crystal, space group, functional, total spin moment [μB/formula unit]
orthorhombic HfNbSi2, No. 31, r2SCAN meta-GGA, 0.00